* thallium mercury sulfide (Tl2HgS2) (space group C2/m): r2SCAN+rVV10 energy of formation -0.3 eV per atom
* Ta2Hg3O2F8 (space group P21/c): r2SCAN+rVV10 energy of formation -2.6 eV per atom
* lanthanum cerium scandium oxide (LaCeSc2O6) (space group Pmc21): r2SCAN+U energy of formation -3.9 eV per atom
* yttrium rhodium tin silicide (Y3Rh9Sn3Si2) (space group P-62m): r²SCAN energy of formation -0.9 eV per atom
* KSbS2 (space group C2/c): HSEsol energy of formation -0.8 eV per atom
* strontium zinc antimonide (SrZnSb2) (space group Pnma): r2SCAN+rVV10 energy of formation -0.7 eV per atom
* cesium mercury palladium bromide (Cs2HgPdBr6) (space group I4/mmm): r2SCAN+rVV10 energy of formation -1.2 eV per atom
* ceria (CeO2) (space group Fm-3m): r2SCAN+rVV10 energy of formation -3.8 eV per atom [expt.: formation enthalpy = -1089 kJ/mol (298 K)]